DFT results

Task: estimate the MEAM (force field) result for B2 TiNi in Pm-3m.
Answer: unit-cell volume (2 atoms) 26.98 Å³

Task: estimate the r2SCAN+rVV10 result for I6 Sn1 Th1 in P-31c.
Answer: unit cell volume 694.9 Å³ and number of atoms in the cell 16

Q: What does r²SCAN give for Ni2 Sn1 Ti1 in Fm-3m?
A: The unit cell volume (16 atoms) is 223.2 Å³.

Q: What does r²SCAN give for Ni5Al in P4/mmm?
A: The conventional cell volume (Z = 1) is 65.49 Å³ and the volume per atom is 10.91 Å³.